Simulation summary

At the RPBE level, a (001)-oriented surface of cobalt zinc germanide (Co4Zn3Ge3) (#139) (remark: on (001), nearest to Ge and Zn) shows a RPBE dissociative adsorption energy of CH4 (adjacent fragments) of 0.87 eV.